Simulation summary

szomolnokite (FeSO₄·H₂O) (C2/c) | AM05 (remark: in its own antiferromagnetic order) | net magnetic moment 0.00 μB per formula unit
BaLaSbSe (F-43m) | r2SCAN | M_tot per f.u. 0.00 μ_B
rock-salt NV (Fm-3m) | PBE | total spin moment 0.00 μB per formula unit
AsBaCo₂O₈P (R3) | PBE (remark: another spin order may be lower) | total spin moment 6.00 μB per formula unit
AgPo (P6₃/mmc) | r2SCAN | total magnetic moment 0.00 μB per formula unit
ilmenite-type AsLiO₃ (R-3) | r2SCAN | M_tot per f.u. 0.00 μ_B
ilmenite-type ZnSnO3 (R-3) | rev-vdW-DF2 | total magnetic moment 0.00 μB per formula unit
silver lanthanum copper selenide AgLa₂CuSe₄ (P2₁) | r2SCAN | magnetic moment per formula unit 0.00 μB
PoTb (Fm-3m) | r2SCAN (remark: 4f moments left out) | total magnetic moment per formula unit 0.00 μB
strontium copper fluoride Sr₂CuF₈ (C2/m) | PBEsol | magnetic moment 1.00 μB per formula unit
lutetium gallium oxide LuGaO₃ (P6₃cm) | r2SCAN+rVV10 | magnetic moment 0.00 μB/formula unit
Mg2NiO3 (P-3m1) | r2SCAN+U | total magnetic moment 2.00 μB/formula unit